Calculated properties

DFT (r2SCAN) predicts that monoclinic Ta2Nb4C3As3 in C2/c, no. 15 has an average QTAIM atomic volume of Ta of 12.5 Å^3, an average QTAIM atomic volume of Nb of 12.5 Å^3, an average QTAIM atomic volume of C of 11.9 Å^3 and an average QTAIM atomic volume of As of 20.4 Å^3.
BEEF-vdW gives rhombohedral Fe7Co in R-3m, no. 166 a magnetic moment of 2.38 μ_B/atom.
DFT (r2SCAN) predicts that an O atom occupying an As lattice site neighboring an O atom occupying an As lattice site in zinc-blende AlAs (remark: the host may rearrange around O_As–O_As(0)) has a metastable ε(0/+) − E_v of 0.34 eV.
r2SCAN + SOC gives CrRu6Ga5 in Immm a total spin magnetisation (μ₀M_spin) of 0.06 T.
DFT (r2SCAN) gives Mg4IrSn in P-1 a zz component of the Sn electric-field-gradient tensor in its principal axis system of 10.0 ×10²¹ V/m² and a tin electric field gradient (EFG) asymmetry parameter of 0.53.
vdW-DF gives tetragonal In3AuSb4 in I-42m, no. 121 an electronic density of states near the Fermi level (within about 0.2 eV) of 0.628 states/eV per atom.
DFT (r2SCAN) predicts that tetragonal V2MoRh in P4/mmm, no. 123 has a saturation magnetization of 0.16 T and a degree of spin polarisation at the Fermi energy of 41 %.
DFT (r2SCAN) predicts that the (210) cubic Ca3InO surface in Pm-3m, no. 221 has an E_vac − E_F of 2.78 eV.
r2SCANh gives monoclinic Sr2LaGaV2O9 in C2, no. 5 (remark: the magnetic order is undecided) a magnetic moment of 0.13 μ_B/atom.
r2SCAN + SOC predicts that conduction-band electrons in trigonal ordered Hg0.5Cd0.5Te in P3m1, no. 156 (remark: The undoped crystal's own electrons and holes change the coefficient by 10 μV/K or more up to 10¹⁸ per cm³ at 600 K and up to 10¹⁹ at 900 K, and the second set's often at heavier doping and lower temperature too. Those values hang on the gap, and on giving electrons and holes the same relaxation time. r2SCAN usually makes a gap too narrow. HSE06 gives these bands a gap of 0.34 eV) has a largest ratio of power factor to scattering time at 300 K with a thermopower of at least 100 μV/K in magnitude of 0.44 ×10¹⁰ W/(m K² s), a largest ratio of power factor to scattering time at 600 K with a thermopower of at least 100 μV/K in magnitude of 1.4 ×10¹⁰ W/(m K² s) and a largest ratio of power factor to scattering time at 900 K with a thermopower of at least 100 μV/K in magnitude of 3.3 ×10¹⁰ W/(m K² s).
r2SCAN + SOC gives hole carriers in orthorhombic Y3AlC3 in Pmma, no. 51 (remark: The undoped crystal's own electrons and holes change the coefficient by 10 μV/K or more up to 10²¹ per cm³ at 300 K, up to 10²¹ at 600 K and up to 10²¹ at 900 K, and the second set's often at heavier doping and lower temperature too. Those values, of which some even have their sign reversed, hang on the overlap, and on giving electrons and holes the same relaxation time. r2SCAN can close a real gap. HSE06 gives these bands no gap) an absolute Seebeck coefficient S(T = 600 K) at doping level N = 1e+20 cm⁻³ of 0 μV/K and an absolute Seebeck coefficient S(T = 600 K) at doping level N = 1e+21 cm⁻³ of -4 μV/K.
DFT (r2SCAN) predicts that MgCdCu2 in Fm-3m has a density ρ of 7.162 g/cm3, a mean nearest-neighbour distance of 2.708 Å, a lattice parameter a of 6.255 Å and an avg. NN distance at the Cd site (12 neighbors) of 2.848 Å.
DFT (r2SCAN) gives Pd9AuAl2 in P4/mmm an Im ε_inter at ħω = 0.5 eV of 128, an Im ε_inter at ħω = 0.75 eV of 74, an Im ε_inter at ħω = 1 eV of 42, an Im ε_inter at ħω = 1.25 eV of 30, an Im ε_inter at ħω = 1.5 eV of 26 and an Im ε_inter at ħω = 2 eV of 18.
hybrid DFT (HSE06) predicts that a B atom occupying a Si lattice site neighboring an O atom occupying a C lattice site in 4H-SiC has a complex binding energy (isolated defects minus complex) for (B_Si–O_C) (q = +1) formed from B_Si (q = -1) + O_C (q = +2) of 2.48 eV and a complex binding energy (isolated defects minus complex) for (B_Si–O_C) (q = 0) formed from B_Si (q = -1) + O_C (q = +1) of 1.72 eV.
HSE06 + SOC gives conduction-band electrons in trigonal LaGaTeO6 in P-31c, no. 163 an absolute Seebeck coefficient S(T = 300 K) at doping level N = 1e+18 cm⁻³ of -409 μV/K, an absolute Seebeck coefficient S(T = 300 K) at doping level N = 1e+19 cm⁻³ of -217 μV/K and an absolute Seebeck coefficient S(T = 300 K) at doping level N = 1e+20 cm⁻³ of -75 μV/K.
r2SCAN+U gives KCuNiF6 in P4/nmm a largest local moment of 1.60 μ_B, a saturation magnetization of 0.00 T and a lowest energy among non-FM spin configurations, referenced to FM of -253 meV per magnetic atom.